HSEsol predicts that chalcopyrite ZnSiAs2 in I-42d has a volume of the conventional unit cell (Z = 4) of 337.4 Å³.

r2SCAN+rVV10 gives AlTeI in Pnma, #62 a volume of the conventional unit cell (12 atoms) of 440.9 Å³ and a volume per atom of 36.74 Å³.

PBE predicts that Co4YB3C in P2_1/m, #11 has a volume of the conventional unit cell (18 atoms) of 171.9 Å³ and a volume per atom of 9.550 Å³.

r²SCAN predicts that SrGe6 in Cmcm, #63 has a volume of the conventional unit cell of 653.8 Å³, a number of formula units Z of 4 and a volume per atom of 23.35 Å³.

PBEsol predicts that Ti2AsSe in P-6m2, #187 has a volume of the conventional unit cell (4 atoms) of 66.80 Å³.

MACE-MPA-0 (machine-learned potential) predicts that CuAu-ordered In0.5Ga0.5Sb has a volume of the conventional unit cell (4 atoms) of 131.4 Å³ and a volume per atom of 32.86 Å³.

PBE predicts that GaInPt in F-43m, #216 has a volume of the conventional unit cell of 246.1 Å³ and a number of atoms in the cell of 12.

SevenNet-0 (machine-learned potential) gives Pb5Si8C in R3m a volume of the conventional unit cell (hexagonal axes, 42 atoms) of 965.6 Å³.

r²SCAN gives La2Se3 in P-3m1, #164 a volume of the conventional unit cell of 152.2 Å³ and a number of formula units Z of 1.

HSE06 predicts that KMgSbCl6 in P312 has a volume of the conventional unit cell of 273.7 Å³ and a number of formula units Z of 1.

r²SCAN predicts that LaKO2 in P6_3/mmc, #194 has a volume of the conventional unit cell of 149.4 Å³ and a number of formula units Z of 2.

rev-vdW-DF2 gives Pt2LiGe in Fm-3m, #225 a volume of the conventional unit cell of 226.2 Å³, a number of atoms in the cell of 16 and a volume per atom of 14.14 Å³.